{"formula": "In2AlAsSe3", "sg": "Cm", "xc": "HSE06 + SOC", "Seebeck coefficient S of the undoped material in its most conductive direction at 900 K [μV/K]": -262, "thermopower S at 900 K (undoped, direction of second-highest electrical conductivity) [μV/K]": -725, "S (undoped, third-best conducting axis, 900 K) [μV/K]": -764}
{"formula": "NaCuTe", "sg": "#129", "xc": "r2SCAN + SOC", "Seebeck coefficient α at 600 K without doping [μV/K]": -572, "Seebeck coefficient α at 900 K without doping [μV/K]": -407}
{"formula": "stannite-type Cu2CdSiTe4", "xc": "HSE06 + SOC", "intrinsic Seebeck coefficient along the a axis at 600 K [μV/K]": -344, "intrinsic Seebeck coefficient along the a axis at 900 K [μV/K]": -243, "Sc (undoped, 600 K) [μV/K]": -133, "Sc (undoped, 900 K) [μV/K]": -76}
{"formula": "YAg3Te3", "sg": "#148", "xc": "HSE06 + SOC", "Seebeck coefficient α at 900 K without doping [μV/K]": 344}